MACE-MPA-0 (machine-learned potential) predicts that Pt₃Rh in Fmmm, orthorhombic has a unit cell volume (Z = 4) of 244.6 Å³.

optPBE-vdW predicts that AlFe₂LaO₆ in P4/mmm, tetragonal has a unit cell volume (10 atoms) of 110.5 Å³.

PET-OMat-S (machine-learned potential) predicts that Sn₂Nb₃ in P4/mbm, tetragonal has a volume of the conventional unit cell (Z = 2) of 201.9 Å³ and a volume per atom of 20.19 Å³.

DFT (PBEsol) predicts that CaBaLi₂Sb₂ in P3̄m1, trigonal has a cell volume (6 atoms) of 162.4 Å³ and a volume per atom of 27.07 Å³.

DFT (PBEsol) gives Cd₂RbCsSbP in P3̄m1, trigonal a unit-cell volume of 413.6 Å³ and a number of formula units Z of 2.

DFT (PBE) gives AgNi in R3̄m, rhombohedral a unit cell volume (hexagonal axes, Z = 3) of 86.05 Å³ and a volume per atom of 14.34 Å³.

r2SCAN+rVV10 gives beta-silver orthovanadate a volume of the unit cell (16 atoms) of 238.6 Å³.

PET-OMat-S (machine-learned potential) predicts that HfS (hafnium monosulfide) in I4₁md, tetragonal has a unit-cell volume (8 atoms) of 137.3 Å³.